DFT results

r²SCAN predicts that HfTiO in Cmmm has a volume of the conventional unit cell of 165.7 Å³, a number of atoms in the cell of 12 and a volume per atom of 13.81 Å³.
r²SCAN gives GaAl in P4/nmm a volume of the conventional unit cell (4 atoms) of 66.72 Å³.
r²SCAN predicts that Sr2CaWO6 in R3m has a volume of the conventional unit cell (hexagonal axes, Z = 3) of 424.5 Å³.
WC gives Mo3W3Pt2 in R32 a volume of the conventional unit cell (hexagonal axes) of 372.2 Å³ and a number of formula units Z of 3.
r²SCAN gives CaZnUO5 in Pnma a volume of the conventional unit cell (32 atoms) of 502.4 Å³ and a volume per atom of 15.70 Å³.
r²SCAN gives LiAg3O2 in Ibam a volume of the conventional unit cell (Z = 4) of 335.3 Å³.
r²SCAN+U+rVV10 gives TlCaMnBr6 in P-3 a volume of the conventional unit cell of 568.1 Å³ and a number of formula units Z of 2.
GFN1-xTB (tight binding) gives Ru in Fm-3m a volume of the conventional unit cell (4 atoms) of 56.19 Å³.